| Formula | Space group | Method | Result |
|---|---|---|---|
| Al2AuPtSr | P4/nmm, tetragonal | r2SCAN | imaginary part of the interband dielectric function at 3 eV 4.9; imaginary part of the interband dielectric function at 5 eV 5.3 |
| TaTe4 | P4/mcc, tetragonal | r2SCAN+rVV10 | density 7.80 g/cm³; formation energy with respect to competing phases 17 meV atom⁻¹; atomisation energy per atom 3.95 eV per atom; Fermi-level density of states 0.28 per eV per atom |
| Al2Sr2BaSb4 | C2/m, monoclinic | r2SCAN+rVV10 | average atomic basin volume of barium from Bader analysis 27.4 Å³; average atomic basin volume of strontium from Bader analysis 22.5 Å³; average atomic basin volume of aluminum from Bader analysis 13.0 Å³; average atomic basin volume of antimony from Bader analysis 49.0 Å³ |
| ZrS(001) deposited on InSb(110) | - | r2SCAN+rVV10 | minimum interfacial distance 2.99 angstrom; interface dipole potential step ΔV -1.21 eV |